DFT results

formula; symmetry; method; imaginary part of the dielectric constant due to interband transitions at 0.5 eV; imaginary part of the dielectric constant due to interband transitions at 0.75 eV; imaginary part of the dielectric constant due to interband transitions at 1 eV; imaginary part of the dielectric constant due to interband transitions at 1.25 eV; imaginary part of the dielectric constant due to interband transitions at 1.5 eV; imaginary part of the dielectric constant due to interband transitions at 2 eV
Ti3HfC2Sb2; P3m1; DFT (r2SCAN); 48; 35; 31; 30; 23; 19